| Crystal | Space group | Case | Method | Remark | Result |
|---|---|---|---|---|---|
| melt-quenched amorphous 71.8HfO₂·28.2Al₂O₃ | - | - | r²SCAN+rVV10 | a learned potential made the glass | density 7.321 g cm⁻³; modulus of elasticity 157.344 GPa; cation coordination number (mean) 5.688; average bond length d_avg 2.001 Å; formation energy relative to the pure elements -3.524 eV/atom |
| Ni₃PtAl₄ | No. 123 | - | DFT (r2SCAN) | - | Re(ε) at 633 nm 0.15; optical dielectric constant (imaginary part, 633 nm) 7.0 |
| melt-quenched amorphous Ge₂₈Si₆Sb₇Te₅₉ | - | - | r²SCAN+rVV10 | a learned potential made the glass | density 5.34 g cm⁻³ |
| ScTiRu2 | Fm-3m | (110) surface | DFT (PBEsol) | - | workfunction 4.25 eV |
| Y₂Ir₄Ga₃Ge | No. 115 | - | DFT (r2SCAN) | - | orbital-resolved DOS at E_F for Y 4d (eV⁻¹ per Y atom) 0.59; orbital-resolved DOS at E_F for Ir 5d (eV⁻¹ per Ir atom) 0.40; orbital-resolved DOS at E_F for Ga 4s (eV⁻¹ per Ga atom) 0.042; orbital-resolved DOS at E_F for Ga 4p (eV⁻¹ per Ga atom) 0.31; orbital-resolved DOS at E_F for Ge 4s (eV⁻¹ per Ge atom) 0.032; orbital-resolved DOS at E_F for Ge 4p (eV⁻¹ per Ge atom) 0.52 |
| Cs₂ReBr₅F | No. 107 | - | r²SCAN+rVV10 shifted to the HSE06 gap | - | static index of refraction (electronic only) 1.87; ion-clamped dielectric constant 3.50; refractive index at 589 nm 1.93; optical anisotropy Δn in the long-wavelength limit 0.102; Δn at 589 nm 0.128; reciprocal dispersive power 17 |
| TiMoAl₄ | - | slab model of the (001) surface, thickness ≈ 12 Å, indexed as {001} in the underlying tetragonal cell, Ni substituted for the outermost Ti | hybrid DFT (HSE06) | - | computed band gap 0.00 eV |
| CdZnNi₂F₈ | No. 65 | - | r²SCAN+U | - | mean atomic volume 12.2 Å^3/atom |
| PtSnS₄ | No. 12 | electrons in the conduction band | r²SCAN + SOC | - | 900 K Seebeck coefficient when doped to 1e+18 carriers per cubic centimeter -771 μV K⁻¹; 900 K Seebeck coefficient when doped to 1e+19 carriers per cubic centimeter -578 μV K⁻¹; 900 K Seebeck coefficient when doped to 1e+20 carriers per cubic centimeter -380 μV K⁻¹; 900 K Seebeck coefficient when doped to 1e+21 carriers per cubic centimeter -188 μV K⁻¹ |
| CmO₂ | No. 225 | - | DFT (r2SCAN) | - | Cm–O nearest-neighbor distance 2.35 Å |
| Cu2CdSiSe2S2 | Fmm2 | - | DFT (r2SCAN) | - | wavenumber of the most intense Raman band 266 cm^-1; area percentage of the strongest Raman peak 31; Raman efficiency dS/dΩ of the most intense line 2900 ×10⁻⁹ per cm per sr; total Raman efficiency S_tot 9200 ×10⁻⁹ per cm per sr; average high-frequency dielectric constant ε_∞ 7.54 |
| BaGa₂UBr₈ | No. 10 | - | r²SCAN+U | - | computed smallest valence-to-conduction band separation at the same k-point 1.25 eV; computed band gap including spin-orbit coupling 1.24 eV |
| melt-quenched amorphous 75HfO₂·8.7Sc₂O₃·16.3TiO₂ | - | - | r²SCAN+rVV10 | a learned potential made the glass | electronic dielectric constant ε_el 4.48; total static dielectric constant 20.1 |
| SrZn3In9 | C2/m | - | DFT (r2SCAN) | - | per-atom electron population of the occupied Zn(3d) states 10; occupied Zn 3d band centre relative to E_F -7.73 eV; per-atom electron population of the occupied In(5s) states 1.3; occupied In 5s band centre relative to E_F -5.05 eV; per-atom electron population of the occupied In(5p) states 2.1; occupied In 5p band centre relative to E_F -3.44 eV |
| MgHg₃O₄ | No. 47 | - | DFT (PBEsol) | - | density of states N(E) averaged over approximately E_F ± 0.2 eV 0.197 states/eV per atom |
| LiTlSr₂Br₆ | No. 146 | - | r²SCAN+rVV10 shifted to the HSE06 gap | - | static index of refraction (electronic only) 1.82; ion-clamped dielectric constant 3.31; refractive index at 589 nm 1.86; optical anisotropy Δn in the long-wavelength limit 0.018; Δn at 589 nm 0.019; reciprocal dispersive power 27 |
| Sr2PuBr6 | C2/m | - | hybrid DFT (HSE06) | - | computed band gap 1.42 eV |
| La2Sc4Sb2S | Cm | - | DFT (LDA) | doubtful: it includes the strain energy of another functional's geometry | enthalpy of formation -0.95 eV/atom |
| Ca₃Cu₂ | No. 164 | - | DFT (PBEsol) | - | density of states N(E) averaged over approximately E_F ± 0.2 eV 0.886 states/eV per atom; Hill shear modulus 11.97 GPa; Young's modulus E in the Hill approximation 31.91 GPa; elastic stiffness coefficient c11 45.53 GPa; elastic stiffness coefficient c12 24.76 GPa; elastic stiffness coefficient c13 25.21 GPa |
| CaBi₂O₄ | No. 12 | - | DFT (r2SCAN) | - | shear modulus 28.5 GPa; modulus of elasticity 71.9 GPa; negative ratio of transverse to axial strain 0.26; density 7.15 g cm⁻³; incompressibility K 46.0 GPa; universal anisotropy index A^U 1.9 |
| Ag₂ZnSiSSe₃ | No. 9 | - | DFT (PBEsol) | - | mean atomic volume 22.7 Å^3/atom |
| Mo₅Cr₁₁ | No. 6 | - | r²SCAN+rVV10 | - | bulk modulus B 153 GPa |
| Hf₂Si | No. 140 | - | HSEsol | - | lowest zone-center optical phonon frequency (negative if imaginary) 107.0 cm^-1 |
| PdPt₁₀In₆ | No. 12 | - | DFT (r2SCAN) | - | D(E_F) 0.31 per eV per atom |